First-principles data

| Compound | Symmetry | Functional | Magnetic moment per atom [μB/atom] |
|---|---|---|---|
| Ta5S8 | C2/m | r2SCAN+rVV10 | 0.0 |